Computed values

## a-(ZnO)0.454(SiO2)0.309(WO3)0.206(In2O3)0.031
r²SCAN+rVV10 results
remark: a learned potential made the glass; this method failed its lab check; its conductivities tend to be low
harmonic (Allen-Feldman) thermal conductivity at 600 K: 0.659 W/m-K

## a-(Bi2O3)0.379(TeO2)0.621
r²SCAN+rVV10 results
remark: a learned potential made the glass; this method failed its lab check; its conductivities tend to be low
harmonic (Allen-Feldman) thermal conductivity at 100 K: 0.279 W/m-K
harmonic (Allen-Feldman) thermal conductivity at 150 K: 0.357 W/m-K
harmonic (Allen-Feldman) thermal conductivity at 200 K: 0.412 W/m-K
harmonic (Allen-Feldman) thermal conductivity at 250 K: 0.450 W/m-K
harmonic (Allen-Feldman) thermal conductivity at 400 K: 0.510 W/m-K
harmonic (Allen-Feldman) thermal conductivity at 500 K: 0.529 W/m-K

## amorphous Hf67Si27Al6 oxide
r²SCAN+rVV10 results
remark: a learned potential made the glass; this method failed its lab check; its conductivities tend to be low
harmonic (Allen-Feldman) thermal conductivity at 100 K: 0.351 W/m-K
harmonic (Allen-Feldman) thermal conductivity at 150 K: 0.482 W/m-K
harmonic (Allen-Feldman) thermal conductivity at 200 K: 0.582 W/m-K
harmonic (Allen-Feldman) thermal conductivity at 250 K: 0.656 W/m-K
harmonic (Allen-Feldman) thermal conductivity at 400 K: 0.783 W/m-K
harmonic (Allen-Feldman) thermal conductivity at 500 K: 0.824 W/m-K

## a-(SnO2)0.74(SiO2)0.26
r²SCAN+rVV10 results
remark: a learned potential made the glass; this method failed its lab check; its conductivities tend to be low
harmonic (Allen-Feldman) thermal conductivity at 600 K: 0.764 W/m-K

## a-C56H44 (at.%, density 2.476 g/cm³)
r²SCAN+rVV10 results
remark: a learned potential made the glass; the glass is under strong stress; this method failed its lab check; its conductivities tend to be low
harmonic (Allen-Feldman) thermal conductivity at 100 K: 0.395 W/m-K
harmonic (Allen-Feldman) thermal conductivity at 150 K: 0.710 W/m-K
harmonic (Allen-Feldman) thermal conductivity at 200 K: 1.01 W/m-K
harmonic (Allen-Feldman) thermal conductivity at 250 K: 1.28 W/m-K
harmonic (Allen-Feldman) thermal conductivity at 400 K: 1.89 W/m-K
harmonic (Allen-Feldman) thermal conductivity at 500 K: 2.15 W/m-K

## a-(SnO2)0.54(ZnO)0.23(ZrO2)0.14(WO3)0.09
r²SCAN+rVV10 results
remark: a learned potential made the glass; this method failed its lab check; its conductivities tend to be low
harmonic (Allen-Feldman) thermal conductivity at 600 K: 0.878 W/m-K

## amorphous Zr36Hf26Nb23Sr15 oxide
r²SCAN+rVV10 results
remark: a learned potential made the glass; this method failed its lab check; its conductivities tend to be low
harmonic (Allen-Feldman) thermal conductivity at 600 K: 0.944 W/m-K

## a-Ti33.33O66.67 (at.%)
r²SCAN+rVV10 results
remark: a learned potential made the glass; this method failed its lab check; its conductivities tend to be low
harmonic (Allen-Feldman) thermal conductivity at 100 K: 0.537 W/m-K
harmonic (Allen-Feldman) thermal conductivity at 150 K: 0.803 W/m-K
harmonic (Allen-Feldman) thermal conductivity at 200 K: 0.997 W/m-K
harmonic (Allen-Feldman) thermal conductivity at 250 K: 1.14 W/m-K
harmonic (Allen-Feldman) thermal conductivity at 400 K: 1.36 W/m-K
harmonic (Allen-Feldman) thermal conductivity at 500 K: 1.43 W/m-K